formula, space group, theory, electron effective mass m* [m₀]
Li12Mn2O9, "P1, #1", r2SCAN+U, 11.00
CrGeRuO6, "P42nm, #102", r2SCAN+U, 3.20
LuBrI2, "P21/m, #11", r2SCAN+D3(BJ), 0.85
BeZn3Te3S, "R3m, #160", HSE06, 0.26
Cs4Mn3InCl12, Im-3m, r2SCAN+U+rVV10, 2.90
Na3Th2PuN6, "C2/m, #12", r2SCAN, 2.50
MgTiRhTl, "F-43m, #216", LDA, 1.26
In7P4As3, R3m, r2SCAN, 0.04
Rb2PuCl6, "P63mc, #186", r2SCAN+rVV10, 37.00
BeHg3S4, "P-43m, #215", HISS+SOC, 0.17
Cd4STe3, P-43m, r2SCAN+D3(BJ), 0.10
CsVF6, R-3m, r2SCAN, 22.00